Simulation summary

crystal; space group; system; theory; remark; result; lab value
As4 B1 Ga4 Sb1(11-20); No. 160; 5.9 Å thick film; BEEF-vdW; -; calculated E_g 0.26 eV; -
Ta (110)/1L SnO junction; -; -; r2SCAN+rVV10; -; "rigid work of separation 1.662 J m-2; interface distance d 2.479 Å; work function Φ of the contact 4.972 eV; change in vacuum level upon adsorption of the 2D material -1.171 eV"; -
BaCuSF (barium copper sulfur fluoride); No. 129; V_F center, optimal growth conditions for forming the defect; r2SCAN with HSE06 band edges; -; midgap formation energy 1.76 eV; -
Pd2 Sn3 Sr3; No. 12; -; r2SCAN; -; "CIELAB lightness L* 78; CIELAB a* -3; CIE b* 9; C* (CIELAB color) 10"; -
NaHClBr; Cm; (010) surface, 8.8 Å film; HSE06; -; E_vac − E_VBM 7.48 eV; -
Cs2S; Pnma; -; r2SCAN+rVV10; -; "average Bader charge of Cs 0.74 e; average Bader charge of S -1.48 e"; -
NbRhIrPt; Pmmm; -; r2SCAN; -; "interband imaginary permittivity ε″ at 0.5 eV 18; interband imaginary permittivity ε″ at 0.75 eV 33; interband imaginary permittivity ε″ at 1 eV 41; interband imaginary permittivity ε″ at 1.25 eV 36; interband imaginary permittivity ε″ at 1.5 eV 33; interband imaginary permittivity ε″ at 2 eV 44"; -
LaScCo10; Pmmm; -; r2SCAN; -; "lanthanum 5d density of states at the Fermi energy per eV per lanthanum atom 0.41; lanthanum 4f density of states at the Fermi energy per eV per lanthanum atom 0.066; scandium 3d density of states at the Fermi energy per eV per scandium atom 0.38; cobalt 3d density of states at the Fermi energy per eV per cobalt atom 0.74"; -
Ag1 Cu1 Sn2; No. 123; -; SCAN+rVV10; doubtful; "DOS near E_F (about ±0.2 eV) 0.299 states/eV per atom; mean magnitude of the group velocity on the Fermi surface 10.39 10⁵ m/s"; -
Cr3RhB3; Cmcm; -; r2SCAN; -; "chromium 3d density of states at the Fermi energy per eV per chromium atom 0.46; rhodium 4d density of states at the Fermi energy per eV per rhodium atom 0.44; boron 2p density of states at the Fermi energy per eV per boron atom 0.10"; -
Ga2 Ir1 La5; No. 55; -; r2SCAN; -; "Re ε_r at 633 nm wavelength -4.0; dielectric loss factor ε″ at 633 nm wavelength 20"; -
NaAg2YCl6; R3; -; HSE06; -; calculated E_g 4.36 eV; -
Rh2Te2BrCl; Cm; -; r2SCAN+rVV10; -; "E above hull 3 meV atom⁻¹; energy of cohesion 3.86 eV per atom; mass per unit volume 6.59 g/cm3; formation enthalpy with spin-orbit coupling -0.611 eV per atom"; -
γ-selenium dioxide; -; valence-band holes; r2SCAN with spin–orbit coupling; -; "S (300 K, doping 1e+18 cm⁻³) 692 μV/K; S (300 K, doping 1e+19 cm⁻³) 494 μV/K; S (300 K, doping 1e+20 cm⁻³) 299 μV/K; S (300 K, doping 1e+21 cm⁻³) 126 μV/K"; -
MgRhPt2; Cmmm; -; r2SCAN; metallic, and in good metals electrons carry most of the heat; "B/G 2.07; longitudinal wave velocity 4.87 km s⁻¹; transverse elastic wave velocity v_t 2.64 km s⁻¹; mean sound speed 2.95 km s⁻¹; Debye temperature 357 K; κ_ph,min 0.94 W m⁻¹ K⁻¹"; -
AlMgO glass (atomic ratio Al:Mg:O = 28.6:14.3:57.1); -; Y_Al center; HSE06; "this method failed its lab check; a learned potential made the glass; often metastable"; standard deviation over sites of the 0/-1 transition level above the valence band edge 0.30 eV; -
Y6TeO12; R-3; -; r2SCAN; -; "B/G 2.03; longitudinal wave velocity 6.82 km s⁻¹; transverse elastic wave velocity v_t 3.72 km s⁻¹; mean sound speed 4.14 km s⁻¹; Debye temperature 517 K; κ_ph,min 1.4 W m⁻¹ K⁻¹"; -
C21H12OS2; No. 13; -; r2SCAN+rVV10; -; calculated minimum direct energy gap 0.93 eV; -
LaScCu2; P4/mmm; -; r2SCAN; -; "average Bader charge of La 1.06 e; average Bader charge of Sc 1.50 e; average Bader charge of Cu -1.28 e"; -
Cd4 S6 Si1; No. 9; -; r2SCAN; -; bulk modulus 42 GPa; -
Hf2TiAl; I4/mmm; -; r2SCAN; -; atomic volume 19.2 Å3/atom; -
Gd1 Mg6 O12 Sr5; No. 11; -; r2SCAN; -; net magnetization 0.00 μ_B/atom; -
AgCuF4; I4/mcm; -; r2SCAN; -; "minimum copper–fluorine bond distance d_min 1.79 Å; minimum silver–fluorine bond distance d_min 2.43 Å"; -
Ba2 N3 Nb1; No. 15; -; r2SCAN; -; "root-mean-square displacement of Ba along one axis at 298 K 0.100 Å; root-mean-square displacement of Nb along one axis at 298 K 0.073 Å; root-mean-square displacement of N along one axis at 298 K 0.109 Å"; -
MnAgZn2; P4/mmm; -; r2SCAN; -; "Re ε_r at 633 nm wavelength -10; dielectric loss factor ε″ at 633 nm wavelength 11"; -
Al2 Ba1 Ga1 Pt1; No. 107; -; r2SCAN; -; "interband imaginary permittivity ε″ at 3 eV 9.9; interband imaginary permittivity ε″ at 5 eV 6.1"; -
O2 Sb2 Se3 Sr2; No. 12; Te_Sb center; r2SCAN with HSE06 band edges; "further charges may be stable; By its imaginary polar vibration the perfect crystal would distort at 0 K, and these numbers are for the undistorted form"; "(+/-) charge transition level above the VBM 0.46 eV; (+/-) charge transition level below the CBM 0.70 eV"; -
Cu1 F6 Sr2; No. 64; -; r2SCAN; -; "E above hull 2 meV atom⁻¹; energy of cohesion 4.87 eV per atom; mass per unit volume 4.37 g/cm3"; Cu1 F6 Sr2 (P-4b2): density 4.36 g/cm³ (X-ray density, X-ray powder diffraction)
RbScS2; R-3m; -; r2SCAN; -; "V_zz at the Rb nucleus -9.13 ×10²¹ V/m²; electric field gradient asymmetry η at the rubidium nucleus 0.00; unsigned quadrupole coupling constant (QCC) of Rb 29.5 MHz; highest-frequency Rb NQR line 14.7 MHz; V_zz at the Sc nucleus 0.68 ×10²¹ V/m²; electric field gradient asymmetry η at the scandium nucleus 0.00"; -
O3 S1 Zn4; No. 121; -; r2SCAN; without LO-TO splitting; highest-frequency Γ mode without LO–TO splitting 500 cm^-1; -
Nd2 Sn1 Zn5(010); No. 63; terminated by half a layer of Sn over Zn; r2SCAN; -; WF 4.42 eV; -
Co1 Ge1 Nb1; No. 62; -; optB86b-vdW; -; DOS near E_F (about ±0.4 eV) 0.626 states/eV per atom; -